{"compound": "YNiLiSi2", "space_group": "I-4m2, tetragonal", "method": "LDA", "density of states within about 0.2 eV of the Fermi energy [states/eV per atom]": 0.421}
{"compound": "YHfAg4", "space_group": "Cmmm, orthorhombic", "method": "r2SCAN", "density of states within about 0.2 eV of the Fermi energy [states/eV per atom]": 0.305, "direction-averaged ω_p [eV]": 3.021, "product of resistivity and electron mean free path, averaged over directions [10⁻¹⁶ Ω m²]": 29.42}